Q: What does r2SCAN meta-GGA give for orthorhombic I4 K2 Mg1 (Cmmm, #65)?
A: The conventional cell volume is 649.6 Å³, the number of formula units Z is 2 and the volume per atom is 46.40 Å³.

Task: estimate the r2SCAN meta-GGA result for ScCu2Zn9 (I41/amd).
Answer: cell volume V (48 atoms) 688.8 Å³

Task: estimate the SevenNet-l3i5 (machine-learned potential) result for trigonal Mn3 Pb3 Se5 Te1 (P3m1, #156).
Answer: unit cell volume 310.7 Å³, number of atoms in the cell 12 and volume per atom 25.89 Å³

Q: What does PET-MAD-S 1.6 (machine-learned potential) give for tetragonal Cd2 S1 Se1 (P4/mmm, #123)?
A: The unit-cell volume is 86.28 Å³ and the number of formula units Z is 1.